Simulation summary

According to BSE on r2SCAN, Hg2CuBS4 (I-42m) has a linear dichroism of the S K edge of 0.11 Mb and a depth of the S K edge's first peak under the conduction band by the Bethe-Salpeter equation of -0.8 eV.